Computed values

Q: What does r2SCAN give for IrPd3Pt4 in I4/mmm?
A: The ħω_p (intraband, unscreened) is 5.83 eV, the smallest principal Drude plasma energy ħω_p is 5.37 eV, the localized surface plasmon resonance quality factor −ε_1/ε_2 at 633 nm is 1.0, the total solar absorptance of an opaque surface is 19 %, the T_vis of a 10 nm film is 16 % and the hyperbolic window width is 0.00 eV.

Q: What does r2SCAN give for Ga3GePt2Sc2 in Cm, monoclinic?
A: The ħω_p (intraband, unscreened) is 3.65 eV, the smallest principal Drude plasma energy ħω_p is 2.72 eV, the lowest plasmon energy ħω_pl is 15.63 eV, the total solar absorptance of an opaque surface is 46 %, the T_vis of a 10 nm film is 21 % and the hyperbolic window width is 0.00 eV.

Q: What does r2SCAN give for Rb4AgZn3F12 in Im-3m?
A: The ħω_p (intraband, unscreened) is 1.08 eV, the lowest plasmon energy ħω_pl is 0.72 eV, the transparency window width above the plasmon energy is 0.53 eV, the total solar absorptance of an opaque surface is 92 %, the T_vis of a 10 nm film is 94 % and the interband ε_2 averaged over 800–2500 nm is 0.39.

Q: What does r2SCAN give for MgCuAl in Imma?
A: The ħω_p (intraband, unscreened) is 5.52 eV, the smallest principal Drude plasma energy ħω_p is 5.43 eV, the lowest plasmon energy ħω_pl is 14.36 eV, the localized surface plasmon resonance quality factor −ε_1/ε_2 at 633 nm is 0.59, the total solar absorptance of an opaque surface is 28 % and the T_vis of a 10 nm film is 13 %.